Crystal, Symmetry, Method, Result
InF3, R-3c, rev-vdW-DF2, volume of the unit cell (hexagonal axes) 351.8 Å³; number of atoms in the cell 24
BaBrI, P-62m, r²SCAN, unit cell volume (9 atoms) 339.3 Å³